{"compound": "orthorhombic Cd2SiAs4", "space_group": "Pnma, no. 62", "system": "Te replacing As (Te_As), 4c position, (x, y, z) = (0.1, 0.25, 0.96)", "method": "r2SCAN with HSE06 band edges", "remark": "further charges may be stable", "transition level above valence band (+1/0) [eV]": 0.76, "transition level below conduction band (+1/0) [eV]": 0.02}
{"compound": "a-Al40O60", "system": "Se replacing O (Se_O), mean of the individual site values", "method": "r2SCAN", "remark": "the same calculation in HSE06 failed its lab check; a learned potential made the glass", "transition level above valence band (+2/+1) [eV]": 1.00, "transition level above valence band (+1/0) [eV]": 0.91, "transition level above valence band (0/-1) [eV]": 4.69, "transition level above valence band (+2/0) [eV]": 0.96}
{"compound": "tetragonal ordered Mg0.5Cd0.5SnAs2", "space_group": "I-4, no. 82", "system": "Li replacing Mg (Li_Mg)", "method": "DD-RSH-CAM", "transition level above valence band (0/-1) [eV]": 0.02, "transition level below conduction band (0/-1) [eV]": 0.93}
{"compound": "monoclinic NbDySr2O6", "space_group": "P21/c, no. 14", "system": "Sr antisite on the Dy site (Sr_Dy)", "method": "DD-RSH-CAM", "remark": "further charges may be stable; 4f levels left out", "transition level above valence band (+1/-1) [eV]": 1.80, "transition level below conduction band (+1/-1) [eV]": 4.37}
{"compound": "α-silicon nitride", "system": "B replacing Si (B_Si), 6c position, (x, y, z) = (0.09, 0.83, 0.29)", "method": "HSE06", "remark": "further charges may be stable", "transition level above valence band (0/-1) [eV]": 0.91, "transition level below conduction band (0/-1) [eV]": 5.22}
{"compound": "trigonal Zn2Sr2O2SeS", "space_group": "P3m1, no. 156", "system": "Se vacancy (V_Se)", "method": "DD-RSH-CAM", "transition level above valence band (+2/0) [eV]": 2.17, "transition level below conduction band (+2/0) [eV]": 1.82, "transition level above valence band (0/-1) [eV]": 3.81, "transition level below conduction band (0/-1) [eV]": 0.18}
{"compound": "monoclinic GeAs2O4", "space_group": "#14", "system": "Er atom occupying a Ge lattice site", "method": "r2SCAN with HSE06 band edges", "remark": "4f levels left out", "transition level above valence band (+1/0) [eV]": 2.18, "transition level below conduction band (+1/0) [eV]": 1.80, "transition level above valence band (0/-1) [eV]": 2.36, "transition level below conduction band (0/-1) [eV]": 1.62}
{"compound": "MgZn7O8", "space_group": "P3m1", "system": "F on O's site, site 1a at 0 0 0.38", "method": "HSE06", "transition level above valence band (+1/0) [eV]": 2.77, "transition level below conduction band (+1/0) [eV]": 0.04}